According to MS-PBEl, HfV<sub>2</sub>Al<sub>4</sub> in I4/mmm has a unit cell volume (14 atoms) of 220.2 Å³.
According to r²SCAN, CaLu3HfN5 in Cm has a unit cell volume of 263.2 Å³ and a number of formula units Z of 2.